monoclinic CrSiP2N6 [C2/c] was studied in r2SCAN meta-GGA, where its unit cell volume (Z = 4) equals 379.6 Å³.

B2 RuSc [Pm-3m] was studied in r2SCAN meta-GGA, where its unit cell volume equals 32.56 Å³, its number of formula units Z equals 1 and its volume per atom equals 16.28 Å³.

Within GGA-PBEsol, hexagonal VHf6Sb2 [P-62m] is found to have a unit cell volume (9 atoms) of 185.1 Å³ and a volume per atom of 20.57 Å³.

orthorhombic NbMg2 [Fddd] was studied in PET-OMat-S (machine-learned potential), where its unit cell volume equals 1054 Å³ and its number of atoms in the cell equals 48.

Ba3CdSi2 [P21/c] was studied in HSE06 hybrid DFT, where its unit cell volume (Z = 4) equals 957.4 Å³.

Within PET-MAD-S 1.6 (machine-learned potential), NbTiSb [P4/nmm] is found to have a unit cell volume of 113.1 Å³ and a number of formula units Z of 2.

tetragonal TaCaNO2 [I4/mcm] was studied in GGA-PBEsol, where its unit cell volume (Z = 4) equals 241.5 Å³ and its volume per atom equals 12.07 Å³.

Within r2SCAN+D3(BJ), trigonal InSiTe3 [P-31m] is found to have a unit cell volume (Z = 2) of 312.7 Å³.

Within r2SCAN meta-GGA, triclinic In2Au2TeSe3 [P1] is found to have a unit cell volume of 231.9 Å³ and a number of atoms in the cell of 8.

rhombohedral LiCs3F4 [R-3c] was studied in r2SCAN+rVV10, where its unit cell volume (hexagonal axes) equals 1080 Å³, its number of formula units Z equals 6 and its volume per atom equals 22.50 Å³.

Within r2SCAN meta-GGA, L21 TiFe2Ge is found to have a unit cell volume (Z = 4) of 188.6 Å³.

Within PBE+D3(BJ), monoclinic Hf4Se7Te [Pm] is found to have a unit cell volume of 297.9 Å³, a number of atoms in the cell of 12 and a volume per atom of 24.82 Å³.

Within r2SCAN meta-GGA, Ga2Si [C2] is found to have a unit cell volume of 2876 Å³ and a number of atoms in the cell of 144.

LiF (lithium fluoride) was studied in r2SCAN+rVV10, where its unit cell volume (8 atoms) equals 62.72 Å³.

Within r2SCAN meta-GGA, CaMg2Ga2N4 [C2/m] is found to have a unit cell volume (Z = 2) of 225.7 Å³ and a volume per atom of 12.54 Å³.

Within r2SCAN+D4, trigonal HgMgSe2 [P3m1] is found to have a unit cell volume (4 atoms) of 110.5 Å³.

orthorhombic PtIrW2 [Pmmm] was studied in WC, where its unit cell volume equals 60.00 Å³, its number of formula units Z equals 1 and its volume per atom equals 15.00 Å³.

TaNbC2 [P-6m2] was studied in GGA-PBEsol, where its unit cell volume (4 atoms) equals 43.83 Å³.

Within GGA-PBEsol, trigonal CrWTaN3 [P3m1] is found to have a unit cell volume (Z = 1) of 57.89 Å³.

Within PET-OMat-S (machine-learned potential), trigonal WMoNaCs3O8 [P3m1] is found to have a unit cell volume (14 atoms) of 305.4 Å³.

trigonal TlGeAsO6 [P-31c] was studied in r2SCAN+rVV10, where its unit cell volume equals 197.6 Å³ and its number of atoms in the cell equals 18.

tetragonal ScLaMgO4 [I4mm] was studied in SevenNet-l3i5+D3(BJ) (machine-learned potential), where its unit cell volume equals 171.7 Å³ and its number of formula units Z equals 2.

Within LDA+U, ZnCd4S2Te3 [R3m] is found to have a unit cell volume (hexagonal axes, 30 atoms) of 837.6 Å³ and a volume per atom of 27.92 Å³.

tetragonal Mn2SiO4 (manganese orthosilicate) [P-42m] was studied in r2SCAN meta-GGA, where its unit cell volume equals 91.28 Å³, its number of atoms in the cell equals 7 and its volume per atom equals 13.04 Å³.